With r²SCAN+U, we obtain for NpBa2K3O6 [C2/m] a nearest neighbours (Np–O) of 2.17 Å, a nearest neighbours (Ba–O) of 2.68 Å and a nearest neighbours (K–O) of 2.71 Å.